Simulation summary

crystal & symmetry & method & result \\
\hline
tetragonal Ru$_2$RhAl$_3$ & P4/mmm, #123 & DFT (r2SCAN) & cell volume (Z = 1) 79.43 Å³; volume per atom 13.24 Å³ \\
tetragonal Tl$_4$PbTe$_3$ & I4/mcm, #140 & vdW-DF-cx & cell volume (32 atoms) 1011 Å³ \\
tetragonal CuGaSi$_2$As$_4$ & I$\bar{4}$2m, #121 & hybrid DFT (HSE06) & cell volume 338.2 Å³; number of formula units Z 2 \\
Se & Cmme & optB88-vdW & cell volume (8 atoms) 246.4 Å³ \\
rhombohedral Sc$_3$Hf$_7$C$_9$ & R$\bar{3}$m, #166 & DFT (r2SCAN) & cell volume (hexagonal axes, Z = 6) 1509 Å³ \\
CdIn2Te4 & C2 & PET-MAD-S 1.6 (machine-learned potential) & cell volume (Z = 2) 506.7 Å³ \\
orthorhombic TiSn$_3$O$_8$ & Pmm2, #25 & DFT (r2SCAN) & cell volume (12 atoms) 140.9 Å³; volume per atom 11.74 Å³ \\
monoclinic Ag$_2$Sn$_2$Si$_3$GeTe$_8$ & C2/m, #12 & DFT (PBEsol) & cell volume 812.2 Å³; number of formula units Z 2; volume per atom 25.38 Å³ \\
tetragonal RuPtAl$_2$ & P4/mmm, #123 & DFT (r2SCAN) & cell volume (Z = 1) 54.42 Å³; volume per atom 13.60 Å³ \\
spinel CdIn$_2$O$_4$ & Fd$\bar{3}$m, #227 & hybrid DFT (HSE06) & cell volume (56 atoms) 776.1 Å³ \\
rhombohedral BeZn$_4$S$_3$Te$_2$ & R3m, #160 & r²SCAN+D3(BJ)-ATM & cell volume (hexagonal axes, 30 atoms) 652.4 Å³; volume per atom 21.75 Å³ \\
Hf2Ti2N3 & C2/m & DFT (r2SCAN) & cell volume (14 atoms) 168.0 Å³ \\
half-Heusler TiPdGe & - & vdW-DF-C09 & cell volume (Z = 4) 205.4 Å³ \\
chalcopyrite CuGaSe$_2$ & - & DFT (PBE) & cell volume 363.3 Å³; number of formula units Z 4 \\
monoclinic InLaGe$_2$O$_7$ & C2/m, #12 & MACE-MPA-0 (machine-learned potential) & cell volume 635.0 Å³; number of atoms in the cell 44 \\
cubic MgIn$_2$Se$_4$ & Fd$\bar{3}$m, #227 & r²SCAN+rVV10 & cell volume 1438 Å³; number of formula units Z 8 \\